Simulation summary

B2 RhAl (Pm-3m)
functional: r2SCAN
cell volume V: 26.40 Å³
number of formula units Z: 1

NaMgAgF6 (P312)
functional: HSE06
cell volume V: 122.7 Å³
number of formula units Z: 1

Sr$_{2}$Cd(CN)$_{6}$ (C2)
functional: r2SCAN
cell volume V: 586.5 Å³
number of formula units Z: 2

Li$_{5}$Hg$_{2}$Bi$_{5}$ intermetallic (P4mm)
functional: PBE
cell volume V: 293.8 Å³
number of formula units Z: 1

CTAS (Ca$_{3}$Al$_{3}$Si$_{2}$TaO$_{14}$)
functional: r2SCAN
cell volume V (23 atoms): 273.5 Å³

BaPbIn$_{2}$Ge$_{8}$N$_{14}$ (Cm)
functional: r2SCAN
cell volume V: 673.9 Å³
number of atoms in the cell: 52

ScAl$_{4}$BN$_{6}$ (P3m1)
functional: SevenNet-0 (machine-learned potential)
cell volume V (Z = 1): 126.0 Å³

Ca$_{4}$Ga$_{4}$Al$_{2}$O$_{12}$(O$_{2}$) (C2)
functional: HSE06
cell volume V: 741.6 Å³
number of atoms in the cell: 48